{"compound": "AgGaSO", "space_group": "C2", "method": "GW (G0W0 from r2SCAN)", "remark": "doubtful: a label or description may not fit the structure that was computed", "calculated band gap [eV]": 1.21}